According to r²SCAN, YSc$_{4}$Se$_{6}$ (Cmcm) has a Sc–Se nearest-neighbor distance of 2.70 Å and an Y–Se nearest-neighbor distance of 2.84 Å. According to r2SCAN+rVV10, a film of orthorhombic silver metagermanate (001) on orthorhombic potassium aurate (011) has a work of interfacial separation of 1.25 J/m^2, a closest atomic contact across the interface of 2.21 Å and an interface dipole barrier of 1.37 eV.